Computed values

We ran r²SCAN on monoclinic Au3Zn8 (C2/m) and found that its states at the Fermi level per eV per atom of its element (Au 5d) is 0.035 and its states at the Fermi level per eV per atom of its element (Zn 3d) is 0.003.
When tetragonal Fr2NbAtBr5 (I4mm) is calculated with r²SCAN+rVV10, the volume is 37.4 Å³ per atom.
When tetragonal HfZrAu (P4/mmm) is calculated with r²SCAN, the permittivity at 633 nm (ε1) is 3.5 and the permittivity at 633 nm (ε2) is 22.
We ran HSE06 + SOC on trigonal Ge5As2Te8 (P-3m1) and found that its electron mass in the lightest direction is 0.37 m_e, its electron mass in the heaviest direction is 7.7 m_e, its electron density of states mass is 1.0 m_e, its effective density of conduction states at 300 K is 2.6e+19 per cm³, its hole mass is 0.11 m_e and its hole mass in the lightest direction is 0.074 m_e.